Computed values

Formula	Symmetry	Method	Result
potassium lutetium molybdenum oxide (KLuMo2O8)	No. 60	r²SCAN	average Bader volume of K 20.6 Å³; average Bader volume of Lu 11.4 Å³; average Bader volume of Mo 9.9 Å³; average Bader volume of O 15.6 Å³
intermetallic Fe2Rh	No. 123	r²SCAN	average Bader volume of Fe 11.1 Å³; average Bader volume of Rh 16.4 Å³
thallium actinium iodide (TlAc4I5)	No. 12	r2SCAN+rVV10	average Bader volume of Tl 48.0 Å³; average Bader volume of Ac 30.4 Å³; average Bader volume of I 52.3 Å³
intermetallic Mn3Ga	No. 99	r²SCAN	average Bader volume of Mn 13.5 Å³; average Bader volume of Ga 16.6 Å³
CoAl2Cl8	C2/c	r2SCAN+U+rVV10	average Bader volume of Co 10.6 Å³; average Bader volume of Al 4.6 Å³; average Bader volume of Cl 31.5 Å³
titanium tin carbide (Ti4SnC3)	No. 194	r²SCAN	average Bader volume of Ti 8.8 Å³; average Bader volume of Sn 25.4 Å³; average Bader volume of C 13.1 Å³
C12H8O2N4	No. 12	r2SCAN+rVV10	average Bader volume of C 9.8 Å³; average Bader volume of H 5.5 Å³; average Bader volume of O 15.3 Å³; average Bader volume of N 12.0 Å³
MnRh4Al3	I4/mmm	r²SCAN	average Bader volume of Mn 9.9 Å³; average Bader volume of Rh 20.3 Å³; average Bader volume of Al 5.3 Å³
WPd2Cu	P4/mmm	r²SCAN	average Bader volume of W 14.2 Å³; average Bader volume of Pd 15.4 Å³; average Bader volume of Cu 11.5 Å³
IrSbTe	Pca21	r²SCAN	average Bader volume of Ir 21.2 Å³; average Bader volume of Sb 21.4 Å³; average Bader volume of Te 24.4 Å³
Bi2InO5	Pnma	r²SCAN	average Bader volume of Bi 17.4 Å³; average Bader volume of In 12.9 Å³; average Bader volume of O 14.2 Å³
Fe2Co2Ni2GaAl	No. 115	r²SCAN	average Bader volume of Fe 10.9 Å³; average Bader volume of Co 13.4 Å³; average Bader volume of Ni 13.6 Å³; average Bader volume of Ga 12.0 Å³; average Bader volume of Al 5.9 Å³
intermetallic LaAu6Al	No. 123	r²SCAN	average Bader volume of La 22.0 Å³; average Bader volume of Au 23.0 Å³; average Bader volume of Al 5.5 Å³
intermetallic Pd7Cu4Sn	No. 164	r²SCAN	average Bader volume of Pd 15.9 Å³; average Bader volume of Cu 11.4 Å³; average Bader volume of Sn 14.7 Å³
ScTiAg4	P4/mmm	r²SCAN	average Bader volume of Sc 11.2 Å³; average Bader volume of Ti 11.7 Å³; average Bader volume of Ag 20.9 Å³
intermetallic TiRh4Al5	No. 123	r²SCAN	average Bader volume of Ti 13.4 Å³; average Bader volume of Rh 21.9 Å³; average Bader volume of Al 7.4 Å³